Q: What does r²SCAN+rVV10 give for Ta3S4 (P-3m1)?
A: The unit cell volume is 118.4 Å³ and the number of atoms in the cell is 7.

Q: What does MS2 give for Co2ZrSi2 (I4/mmm)?
A: The unit cell volume (Z = 2) is 131.5 Å³.

Q: What does Stillinger-Weber (force field) give for Zn2STe (P-4m2)?
A: The unit cell volume is 96.92 Å³ and the number of formula units Z is 1.

Q: What does DFT (r2SCAN) give for InTaF3 (R-3)?
A: The unit cell volume (hexagonal axes, 90 atoms) is 1557 Å³.

Q: What does DFT (r2SCAN) give for MgZn2 (C2/c)?
A: The unit cell volume (12 atoms) is 195.0 Å³ and the volume per atom is 16.25 Å³.

Task: estimate the DFT (r2SCAN) result for cesium lithium sulfate (F-43m).
Answer: unit cell volume (Z = 4) 475.7 Å³ and volume per atom 16.99 Å³

Task: estimate the PET-OMat-S (machine-learned potential) result for Cd6SnSe7 (I4/mmm).
Answer: unit cell volume 679.7 Å³ and number of formula units Z 2

Q: What does PET-OMat-S (machine-learned potential) give for IrPt3Si4 (Pm)?
A: The unit cell volume (Z = 1) is 120.5 Å³.

Task: estimate the r²SCAN+D3(BJ) result for Ba2MgSb2 (Cmc21).
Answer: unit cell volume 760.2 Å³ and number of formula units Z 4

Task: estimate the BEEF-vdW result for Al4TiGeO10 (Amm2).
Answer: unit cell volume (32 atoms) 332.2 Å³

Task: estimate the r²SCAN+U result for Al3CrO6 (P-1).
Answer: unit cell volume (Z = 2) 176.4 Å³ and volume per atom 8.820 Å³

Task: estimate the DFT (r2SCAN) result for Hg2Ta2O7 (Imma).
Answer: unit cell volume 576.4 Å³, number of formula units Z 4 and volume per atom 13.10 Å³